DFT results

## Rb2AgZnF6 in I4/mmm
HSE06 hybrid DFT results
computed VBM–CBM gap: 2.16 eV

## GePo3O8 in Ia-3
HSE06 hybrid DFT results
computed VBM–CBM gap: 4.82 eV

## Ca2CN2F2 in P-3m1
GW (G0W0@r2SCAN) results
computed VBM–CBM gap: 6.76 eV

## AlCr5 in Cmmm
HSE06 hybrid DFT results
computed VBM–CBM gap: 0.00 eV

## CrAgO4 in Cmcm
HSE06 hybrid DFT results
computed VBM–CBM gap: 1.19 eV

## ordered TiVGe0.5Si0.5 in P4mm
r2SCAN meta-GGA results
computed VBM–CBM gap: 0.00 eV

## double perovskite Ba2FeMoO6 in Fm-3m
HSE06 hybrid DFT results
remark: doubtful
computed VBM–CBM gap: 0.00 eV

## CdIn4P4S in R3m
HSE06 hybrid DFT results
computed VBM–CBM gap: 1.30 eV

## InPdHf2 in P4/mmm, in the unit cell of Hf2CuIn
HISS results
computed VBM–CBM gap: 0.00 eV

## RhAsS in P2_13
TASK results
computed VBM–CBM gap: 1.57 eV
experiment: RhAsS (phase not stated): band gap = 1.2 eV

## Zn2CdO3 in Imm2, permittivity: HSE06
an optimally tuned hybrid with spin-orbit coupling and HSE06's permittivity results
computed VBM–CBM gap: 2.26 eV

## Cd2NaK3F9 in P-3m1
HSE06 hybrid DFT results
computed VBM–CBM gap: 0.00 eV

## Th3Sr3F16 in P31m
DD-r2SCANH with spin-orbit coupling results
computed VBM–CBM gap: 3.94 eV

## Rb2NiMnCl6 in R-3m
HSE06 hybrid DFT results
computed VBM–CBM gap: 3.43 eV

## TaNiIr in C2/m
r2SCAN meta-GGA results
computed VBM–CBM gap: 0.00 eV

## SnAlAgSe4 in I-4
HSE06 hybrid DFT results
computed VBM–CBM gap: 2.09 eV
experiment: SnAlAgSe4 (tetragonal): band gap = 1.85 eV

## CuPtHfSi2 in I-4m2
r2SCAN+rVV10 results
computed VBM–CBM gap: 0.00 eV

## monoclinic CoBa2Si2O7
r2SCAN+U results
computed VBM–CBM gap: 3.94 eV

## Mg2Ge3O8 in C2/m
GW (G0W0@r2SCAN) results
computed VBM–CBM gap: 6.33 eV

## PuLi2F8 in C2/m
HSE06 hybrid DFT results
computed VBM–CBM gap: 2.69 eV

## PdBaP2 in Amm2
HSE06 hybrid DFT results
computed VBM–CBM gap: 0.00 eV

## TaLaSi3, (11-20)-oriented film, ~9 Å thick, indexed on the ordered crystal's axes
GGA-PBEsol results
computed VBM–CBM gap: 0.00 eV

## UTl3Ge2Se6 in C2/m
HSE06 hybrid DFT results
computed VBM–CBM gap: 1.51 eV

## dimorphite (As4S3) in Pnma, -0.5% equibiaxial strain in (001)
DD-r2SCANH results
computed VBM–CBM gap: 3.53 eV